First-principles data

r²SCAN gives LaRh2GaSn (P4/nmm) a dNN(Rh–Ga) of 2.49 Å, a dNN(Rh–Sn) of 2.62 Å and a dNN(La–Ga) of 3.37 Å. r2SCAN+U predicts that RbFe(SO4)2 (P-3) has a dNN(S–O) of 1.45 Å, a dNN(Fe–O) of 2.00 Å and a dNN(Rb–O) of 2.99 Å. r2SCAN+rVV10 gives AuI5 (C2/c) a dNN(Au–I) of 2.65 Å and a nearest-neighbour spacing d(I–I) of 2.92 Å. r²SCAN predicts that In5Rh6Ti (Cmmm) has a dNN(Rh–In) of 2.71 Å and a dNN(Ti–Rh) of 2.71 Å. r²SCAN gives AlGaPt2La (P4/nmm) a dNN(Pt–Ga) of 2.54 Å, a dNN(Pt–Al) of 2.55 Å and a dNN(La–Ga) of 3.29 Å. r²SCAN predicts that Co2RuAl3 (P4/mmm) has a dNN(Co–Al) of 2.47 Å and a dNN(Ru–Al) of 2.54 Å. r²SCAN predicts that CeEuN2 (R-3m) has a dNN(Ce–N) of 2.46 Å and a dNN(Eu–N) of 2.63 Å. r2SCAN+rVV10 gives ZnC2O4N4H6 (Pc) a dNN(N–H) of 1.02 Å, a dNN(C–O) of 1.26 Å and a dNN(Zn–O) of 2.03 Å. r²SCAN gives KCaBeF5 (C2/c) a dNN(Be–F) of 1.57 Å, a dNN(Ca–F) of 2.14 Å and a dNN(K–F) of 2.45 Å. r2SCAN+rVV10 predicts that NpCuBaSe4 (P2_1/m) has a dNN(Cu–Se) of 2.36 Å, a dNN(Np–Se) of 2.85 Å and a dNN(Ba–Se) of 3.18 Å. r²SCAN predicts that Sn3Rh2 (P6_3/mmc) has a dNN(Rh–Sn) of 2.64 Å. r²SCAN predicts that La5IrGe2 (Pnma) has a dNN(La–Ir) of 2.77 Å and a dNN(La–Ge) of 3.17 Å. r2SCAN+rVV10 predicts that Tl2ReI2Br4 (C2/m) has a dNN(Re–Br) of 2.51 Å, a dNN(Re–I) of 2.73 Å and a dNN(Tl–Br) of 3.45 Å. r²SCAN gives tantalum oxyphosphate (Cc) a dNN(P–O) of 1.52 Å and a dNN(Ta–O) of 1.88 Å. r2SCAN+rVV10 predicts that ZrPaLiSe4 (Imma) has a dNN(Li–Se) of 2.53 Å, a dNN(Zr–Se) of 2.73 Å and a dNN(Pa–Se) of 2.85 Å. r²SCAN predicts that Cu2Pt2Ni (C2/m) has a dNN(Pt–Cu) of 2.58 Å and a dNN(Ni–Pt) of 2.59 Å. r²SCAN gives AuPd6Te (Fm-3m) a dNN(Pd–Au) of 2.83 Å and a dNN(Pd–Te) of 2.83 Å. r²SCAN predicts that Ca2YSn9 (P4/mmm) has a nearest-neighbour spacing d(Sn–Sn) of 3.32 Å, a dNN(Ca–Sn) of 3.33 Å and a dNN(Y–Sn) of 3.33 Å. r2SCAN+rVV10 predicts that Cs6TeI2Br2 (C2/m) has a dNN(Cs–Br) of 3.58 Å, a dNN(Cs–Te) of 3.62 Å and a dNN(Cs–I) of 3.85 Å. r²SCAN predicts that Al4Ag3MgBa2 (P-4m2) has a dNN(Ag–Al) of 2.70 Å, a dNN(Mg–Al) of 2.80 Å and a dNN(Ba–Al) of 3.54 Å. r2SCAN+rVV10 gives Ca2Sn2Se5 (Cmc21) a dNN(Sn–Se) of 2.49 Å and a dNN(Ca–Se) of 2.96 Å. r²SCAN predicts that Pt4NbZr (C2/m) has a dNN(Nb–Pt) of 2.75 Å, a nearest-neighbour spacing d(Pt–Pt) of 2.75 Å and a dNN(Zr–Pt) of 2.83 Å. r²SCAN predicts that CuPd4La2P3 (P-4m2) has a dNN(Pd–P) of 2.39 Å, a dNN(Pd–Cu) of 2.44 Å and a dNN(La–P) of 3.22 Å. r2SCAN+rVV10 predicts that PaScS4 (C2/m) has a dNN(Pa–S) of 2.59 Å and a dNN(Sc–S) of 2.59 Å. r2SCAN+rVV10 gives Zr3CdK2S8 (R3m) a dNN(Zr–S) of 2.57 Å, a dNN(Cd–S) of 2.63 Å and a dNN(K–S) of 2.95 Å. r²SCAN predicts that Ba5Si3F (I4/mcm) has a nearest-neighbour spacing d(Si–Si) of 2.39 Å, a dNN(Ba–F) of 2.65 Å and a dNN(Ba–Si) of 3.44 Å. r²SCAN gives Pt3Rh2Ta3 (Immm) a dNN(Ta–Rh) of 2.66 Å, a nearest-neighbour spacing d(Pt–Pt) of 2.77 Å and a dNN(Ta–Pt) of 2.77 Å. r2SCAN+rVV10 predicts that C10H16Cl2N2O4 (P2_1/c) has a dNN(H–N) of 1.04 Å, a dNN(C–H) of 1.09 Å, a dNN(C–O) of 1.24 Å, a nearest-neighbour spacing d(C–C) of 1.39 Å and a dNN(C–Cl) of 1.74 Å. r2SCAN+rVV10 gives KInBr4 (Pnna) a dNN(In–Br) of 2.52 Å and a dNN(K–Br) of 3.33 Å. r²SCAN predicts that AlCdAu2Li4 (P-4m2) has a dNN(Au–Al) of 2.63 Å, a dNN(Li–Au) of 2.63 Å, a nearest-neighbour spacing d(Li–Li) of 2.71 Å and a dNN(Li–Cd) of 2.76 Å. r²SCAN predicts that Ir2VNb (P4/mmm) has a dNN(V–Ir) of 2.61 Å and a nearest-neighbour spacing d(Nb–Nb) of 2.83 Å. r²SCAN predicts that FeMn2 (Cmcm) has a dNN(Mn–Fe) of 2.57 Å and a nearest-neighbour spacing d(Mn–Mn) of 2.65 Å.